{"formula": "AlNiRuMn", "sg": "F-43m, No. 216", "case": "iron-for-ruthenium substitution, 1/8 substitution", "xc": "DFT (PBEsol)", "substitutional energy [eV]": 0.26}
{"formula": "MoW3TaN5", "sg": "P3m1, No. 156", "case": "oxygen-for-nitrogen substitution (site 1 of 5), 1/20 substitution", "xc": "GAM", "remark": "doubtful: it includes the strain energy of another functional's geometry", "substitutional energy [eV]": -0.36}
{"formula": "B2 RuTi", "sg": "Pm-3m, No. 221", "case": "nickel-for-ruthenium substitution, 1/16 substitution", "xc": "r2SCAN meta-GGA", "substitutional energy [eV]": 1.31}
{"formula": "Ga4ZnCu3Ca2", "sg": "P-4m2, No. 115", "case": "germanium-for-gallium substitution (site 3 of 3), 1/16 substitution", "xc": "SevenNet-l3i5 (machine-learned potential)", "substitutional energy [eV]": -0.21}
{"formula": "MoFeIr6", "sg": "P4/mmm", "case": "Nb substituting for Mo, 1 in 4", "xc": "DFT (PBEsol)", "remark": "not the ground state", "substitutional energy [eV]": -1.06}
{"formula": "GaCo2Fe", "sg": "Fm-3m, No. 225", "case": "indium-for-iron substitution, 1/8 substitution", "xc": "PET-OMat-S (machine-learned potential)", "substitutional energy [eV]": 1.20}
{"formula": "Hf5Fe2Au", "sg": "I4/mcm", "case": "Zr substituting for Hf (14-fold site), 1 in 20", "xc": "GAM", "remark": "doubtful: it includes the strain energy of another functional's geometry", "substitutional energy [eV]": 0.14}
{"formula": "Ta3B2", "sg": "P4/mbm, No. 127", "case": "silver-for-tantalum substitution (6-fold site), 1/24 substitution", "xc": "HSE06 hybrid DFT", "substitutional energy [eV]": 5.00}
{"formula": "Sn3Au2Pt", "sg": "R-3c, No. 167", "case": "germanium-for-tin substitution, 1/12 substitution", "xc": "r2SCAN meta-GGA", "substitutional energy [eV]": 0.56}
{"formula": "monoclinic IrBaO3", "sg": "C2/m, No. 12", "case": "chlorine-for-oxygen substitution (site 1 of 6), 1/18 substitution", "xc": "vdW-DF-cx", "remark": "doubtful: it includes the strain energy of another functional's geometry", "substitutional energy [eV]": 1.69}
{"formula": "Y4CNSe2", "sg": "P2/m, No. 10", "case": "sulfur-for-nitrogen substitution, 1/4 substitution", "xc": "HSE06 hybrid DFT", "substitutional energy [eV]": -0.93}
{"formula": "Ti3Zn2O8", "sg": "C2/m, No. 12", "case": "antimony-for-zinc substitution, 1/4 substitution", "xc": "r²SCAN+D3(BJ)-ATM", "substitutional energy [eV]": 2.43}
{"formula": "SnCaBa2Se4", "sg": "P2/m, No. 10", "case": "bismuth-for-tin substitution, 1/4 substitution", "xc": "MACE-MPA-0 (machine-learned potential)", "substitutional energy [eV]": 0.41}
{"formula": "Mg2Sc3Ni3", "sg": "P63/mcm", "case": "Au substituting for Ni, 1 in 12", "xc": "r2SCAN meta-GGA", "substitutional energy [eV]": -1.02}
{"formula": "In8TeS2Se5", "sg": "P3m1, No. 156", "case": "chlorine-for-sulfur substitution (site 1 of 2), 1/6 substitution", "xc": "r²SCAN+D3(BJ)", "substitutional energy [eV]": 0.82}
{"formula": "Nb4Ta3", "sg": "I4/mmm, No. 139", "case": "zirconium-for-tantalum substitution (site 1 of 2), 1/15 substitution", "xc": "BEEF-vdW", "substitutional energy [eV]": 0.36}
{"formula": "BaNb4O6", "sg": "P4/mmm", "case": "Pb substituting for Nb (5-fold site), 1 in 16", "xc": "DFT (PBEsol)", "substitutional energy [eV]": 5.14}
{"formula": "Fr3HCl2", "sg": "P-3m1", "case": "Cs substituting for Fr (next to 3 Cl and 3 H), 1 in 12", "xc": "DFT (PBEsol)", "substitutional energy [eV]": -0.17}
{"formula": "awaruite (FeNi3)", "case": "aluminum-for-nickel substitution, 1/24 substitution", "xc": "DFT (PBEsol)", "substitutional energy [eV]": -0.72}
{"formula": "InGa3Se2S2", "sg": "P-3m1", "case": "Al substituting for Ga (next to 1 Ga and 3 Se), 1 in 18", "xc": "DFT-LDA", "remark": "doubtful: it includes the strain energy of another functional's geometry", "substitutional energy [eV]": -0.35}
{"formula": "Zn5CdTe6", "sg": "P-4m2, No. 115", "case": "gallium-for-zinc substitution (site 3 of 3), 1/10 substitution", "xc": "TM", "remark": "doubtful: it includes the strain energy of another functional's geometry", "substitutional energy [eV]": 1.08}
{"formula": "BiSnAu3In4", "sg": "P3m1, No. 156", "case": "gallium-for-indium substitution (site 4 of 4), 1/16 substitution", "xc": "DFT (PBEsol)", "substitutional energy [eV]": 0.17}
{"formula": "Hf4Pd", "sg": "I4/mmm", "case": "Nb substituting for Hf (13-fold site), 1 in 20", "xc": "PET-OMat-S (machine-learned potential)", "substitutional energy [eV]": 0.50}
{"formula": "Zn3S2Se", "sg": "P2_1, No. 4", "case": "aluminum-for-zinc substitution (site 2 of 3), 1/12 substitution", "xc": "SG4", "substitutional energy [eV]": 1.18}